{"formula": "Cr1 Fe1 Sn4", "sg": "I422", "xc": "r2SCAN meta-GGA", "cell volume V (12 atoms) [Å³]": 241.7}